Simulation summary

Zn2V3CoO8 (Cmc21); PBE+U; unit cell volume (56 atoms): 621.0 Å³
Hf$_3$TiCN$_3$ (Immm); PET-MAD-S 1.6 (machine-learned potential); unit cell volume (16 atoms): 182.3 Å³
Pb2TeO5 (C2/c); HSE06+D3; unit cell volume (Z = 4): 458.9 Å³
NiAs-type scandium monotelluride (P6$_3$/mmc); PBEsol; unit cell volume (Z = 2): 98.18 Å³
Fe$_5$Ni (Cmmm); EAM (force field); unit cell volume: 140.4 Å³; number of formula units Z: 2
Hg$_2$Cr$_2$TaS$_6$ (C2/m); r2SCAN+rVV10; unit cell volume (22 atoms): 490.8 Å³
Li$_6$YLuAs$_4$ (C2/m); BLYP; unit cell volume (24 atoms): 431.9 Å³; volume per atom: 17.99 Å³
Ga$_2$Te$_3$ (gallium(III) telluride) (Cc); PBE; unit cell volume (20 atoms): 664.1 Å³